Q: What does DFT-PBEsol give for KLaAs (space group Imm2)?
A: The volume of the unit cell is 363.8 Å³ and the number of atoms in the cell is 12.

Q: What does vdW-DF2 give for ScB3N4 (space group C2/m, #12)?
A: The volume of the unit cell is 305.3 Å³ and the number of formula units Z is 4.

Q: What does DFT-PBEsol give for Na4SSe (space group P4/mmm, #123)?
A: The volume of the unit cell (6 atoms) is 146.6 Å³.

Task: estimate the r2SCANh result for RhSbAs (space group P2_1/c, #14).
Answer: volume of the unit cell (12 atoms) 233.6 Å³

Task: estimate the vdW-DF result for t-zirconium(IV) oxide.
Answer: volume of the unit cell (Z = 2) 71.87 Å³

Q: What does DFT-PBEsol give for RbAgNa2SeS (space group Imm2)?
A: The volume of the unit cell (Z = 4) is 608.8 Å³ and the volume per atom is 25.37 Å³.

Task: estimate the r2SCAN+rVV10+SOC result for tungsten(IV) oxide (space group P6_3/mmc, #194).
Answer: volume of the unit cell (Z = 2) 67.94 Å³

Q: What does rev-vdW-DF2 give for Mo3S3SeTe2 (space group Cm, #8)?
A: The volume of the unit cell (18 atoms) is 376.0 Å³.

Task: estimate the DFT (r2SCAN) result for rock-salt titanium(II) oxide.
Answer: volume of the unit cell (8 atoms) 77.69 Å³

Q: What does DFT (r2SCAN) give for Rh2CrSn (space group I4/mmm, #139)?
A: The volume of the unit cell is 121.1 Å³ and the number of atoms in the cell is 8.

Q: What does DFT (r2SCAN) give for CaRh2IrC (space group P4/mmm, #123)?
A: The volume of the unit cell (5 atoms) is 71.10 Å³.

Task: estimate the r2SCAN+D3(BJ)-ATM result for Hf2ZrTe5Se (space group Cm, #8).
Answer: volume of the unit cell (18 atoms) 547.0 Å³ and volume per atom 30.39 Å³

Task: estimate the optB86b-vdW result for carbon (space group R-3m, #166).
Answer: volume of the unit cell (hexagonal axes, 12 atoms) 107.6 Å³

Task: estimate the DFT (r2SCAN) result for AgCu2Se3 (space group Cc, #9).
Answer: volume of the unit cell (Z = 4) 523.4 Å³

Q: What does SevenNet-l3i5 (machine-learned potential) give for PdAu4Sn (space group P-1, #2)?
A: The volume of the unit cell (6 atoms) is 111.0 Å³.

Task: estimate the DFT (r2SCAN) result for TiVAs (space group P-62m, #189).
Answer: volume of the unit cell 135.6 Å³ and number of formula units Z 3